{"formula": "Be₃HgTe₄", "sg": "P4̄3m, no. 215", "case": "-1.5% biaxial strain parallel to (110)", "xc": "r2SCAN", "remark": "doubtful", "average ε∞": 8.209, "n∞ (orientational average)": 2.865}
{"formula": "Sr3Sc2(SeO3)6", "sg": "R-3c", "xc": "r2SCAN", "hull distance [meV/atom]": 0.0, "atomisation energy per atom [eV per atom]": 4.77, "calculated density [g/cc]": 4.00}